HSE run on RbLu(SO4)2 (space group P2/c) finished: calculated least direct gap = 7.99 eV, calculated band gap with spin-orbit coupling = 7.96 eV
HSE run on CuCoTeO6 (space group Pc) finished: calculated least direct gap = 2.17 eV, calculated band gap with spin-orbit coupling = 2.01 eV
HSE run on C14H6Ag2N2NiO10 (space group P-1) finished: calculated least direct gap = 3.49 eV
HSE run on CaGe(PO4)2 (space group C2/c) finished: calculated least direct gap = 6.70 eV